Simulation summary

CdSO4·H2O [#14] | r2SCAN | electron eff. mass (11° off the (100) normal) 0.51 m_e | electron effective mass me* along the b direction 0.52 m_e | effective mass of electrons at an angle of 11° to the crystallographic c axis 0.56 m_e